r²SCAN+rVV10 gives Al2AsP (I-42d) a magnetic moment of 0.00 μB/formula unit.

r2SCAN predicts that Ti3NbGe2 (P-62m) has a net magnetic moment of 0.00 μB/formula unit.

r2SCAN predicts that ZrPd2 (I4/mmm) has a total spin moment of 0.00 μB per formula unit.

r2SCAN predicts that ZnCr2TeSe3 (R-3m) has a total spin moment of 6.00 μB/formula unit.